Computed values

CsCl4F (space group C2/m) / HSE06 / calculated Eg^dir 3.87 eV / calculated fundamental gap including spin–orbit effects 3.80 eV